Calculated properties

When LuKSe2 (R-3m) is calculated with HSE06, the calculated least direct gap is 3.84 eV.